Computed values

With r2SCAN+rVV10 shifted to the HSE06 gap, we obtain for La1 Se3 Tl1 Zn1 (Cmcm) an a-axis refractive index at 589 nm of 2.91, a RI at 589 nm (along b) of 2.80 and a RI at 589 nm (along c) of 2.79.

With BLYP, we obtain for lithium peroxide (LiO) (P42/mmc) (on the lattice of AgO) a DOS within ~0.2 eV of E_F of 1.429 states/eV per atom, an average v_F of 2.023 10⁵ m/s, a direction-averaged ω_p of 3.834 eV, a basal-plane Drude plasma energy ħω_p of 2.689 eV, a c-axis Drude plasma frequency of 5.445 eV and a mean ρ_0 × λ over crystal directions of 10.00 10⁻¹⁶ Ω m².

With r2SCAN with HSE06 band edges, we obtain for the V_O defect in B-niobium pentoxide (site 8f at 0.11 0.45 0.97) (remark: further charges may be stable) an ε(+2/+1) − E_v of 3.44 eV and an E_c − ε(+2/+1) of 0.63 eV.

With HSE06 hybrid DFT, we obtain for FeCo2PtN (P4/mmm) (at 12 GPa) a magnetic moment per atom of 1.4 μB/atom.

Calculations on Ge2 Nb1 Ru3 V1 (R3m) (2 + 2 superlattice) with r2SCAN meta-GGA yield an atomic volume of 15 Å3/atom.

Calculations on C8H7N3O3S (P-1) with r2SCAN+rVV10 yield an occupation n_2p per N atom of 3.4, an occupied N 2p band centre relative to the VBM of -4.29 eV, an occupation n_3p per S atom of 3.7 and an occupied S 3p band centre relative to the VBM of -3.71 eV.

With r2SCAN meta-GGA, we obtain for Ta20W4AsS3 (P4mm) a density of 15.31 g/cc, an energy relative to competing phases of 33 meV per atom, an E_coh of 7.49 eV per atom and a DOS(E_F) of 0.69 per eV per atom.

With HSE06 hybrid DFT, we obtain for EuGdAuTe3 (P21/m) a theoretical energy band gap of 0.4 eV.

Calculations on La4 N2 P1 Sb2 (C2/m) with r2SCAN+rVV10 yield a bare intraband plasma frequency ħω_p of 1.85 eV, a lowest unscreened intraband plasma energy over electric-field directions of 0.76 eV, a lowest plasmon frequency of 12.27 eV, a total solar absorptance of an opaque surface of 70 %, a VLT (10 nm film) of 59 % and a hyperbolic spectral bandwidth Δ(ħω) of 0.56 eV.

Calculations on hexagonal lithium phosphide with r2SCAN + SOC (remark: The undoped crystal's own electrons and holes change the coefficient by 10 μV/K or more up to 10¹⁸ per cm³ at 900 K, and the second set's often at heavier doping and lower temperature too. Those values hang on the gap, and on giving electrons and holes the same relaxation time. r2SCAN usually makes a gap too narrow. HSE06 gives these bands a gap of 1.28 eV) yield an undoped conductivity σ along lattice vector a divided by scattering time τ at 600 K of 0.00019 ×10¹⁸ per Ω m s, an undoped conductivity σ along lattice vector a divided by scattering time τ at 900 K of 0.012 ×10¹⁸ per Ω m s, an intrinsic electrical conductivity in the c direction divided by the relaxation time at 600 K of 0.00021 ×10¹⁸ per Ω m s and an intrinsic electrical conductivity in the c direction divided by the relaxation time at 900 K of 0.013 ×10¹⁸ per Ω m s.

Calculations on In3Ga2As4Sb (R3m) (at 4.5 GPa) with GGA-PBEsol yield a minimum optical phonon frequency ω_min at the Γ point (imaginary modes negative) of 20.25 cm⁻¹.

With r2SCAN meta-GGA, we obtain for Al1 Cr1 Gd3 S7 (P1) an atomic volume of 21 Å3/atom.